Computed values

Sr2ZnMoO6 [I4/m], Zn on Sr's site by DD-RSH-CAM -> transition level above valence band (+3/+2) 1.92 eV, transition level below conduction band (+3/+2) 2.78 eV, transition level above valence band (+2/0) 2.20 eV, transition level below conduction band (+2/0) 2.50 eV, transition level above valence band (0/-1) 3.90 eV, transition level below conduction band (0/-1) 0.80 eV